DFT results

| crystal | symmetry | system | functional | remark | highest Γ-point phonon frequency [cm^-1] |
|---|---|---|---|---|---|
| Pd2B | Pnnm | -3.6% equibiaxial strain in (100), other strain components zero | DFT-HSE06 | without LO-TO splitting | 650 |
| ScAuAg | I4mm | - | DFT-r2SCAN | without LO-TO splitting | 218 |
| spinel titanium(IV) sulfide | - | -1.5% equibiaxial strain in (110) | PET-MAD-S 1.6+D3(BJ) (machine-learned potential) | without LO-TO splitting | 409 |
| chalcopyrite zinc tin arsenide | I-42d | +1% equibiaxial strain in (001) | DFT (LDA) | without LO-TO splitting | 246 |
| BaNaAuF6 | C2 | - | DFT-r2SCAN | without LO-TO splitting | 630 |
| Pt2CuAl | Fm-3m | - | PET-MAD-S 1.6 (machine-learned potential) | without LO-TO splitting | 267 |
| Hf2Zr2CN3 | Pmm2 | - | PET-OMat-S (machine-learned potential) | without LO-TO splitting | 589 |
| Pd6Ge2Si | P-62m | - | MACE-MPA-0 (machine-learned potential) | without LO-TO splitting | 337 |
| BaNiAs | P-6m2 | - | DFT-r2SCAN | without LO-TO splitting | 222 |
| BaGe5 | P6/mmm | - | DFT-PBEsol | without LO-TO splitting | 211 |
| MgYAlPb2 | P3m1 | - | DFT-r2SCAN | without LO-TO splitting | 239 |
| BaNd2CoO5 | Immm | - | r²SCAN+U | has imaginary modes; without LO-TO splitting | 711 |
| MgSc2Pd3 | P4/mmm | under 5 GPa pressure | DFT-r2SCAN | without LO-TO splitting | 303 |
| TaSi | Pnma | - | SevenNet-0 (machine-learned potential) | without LO-TO splitting | 383 |
| Rb5AgO2Te | P4/mmm | - | SevenNet-l3i5 (machine-learned potential) | without LO-TO splitting | 522 |
| Ti3MoAl8 | Cm | - | PET-OMat-S (machine-learned potential) | without LO-TO splitting | 392 |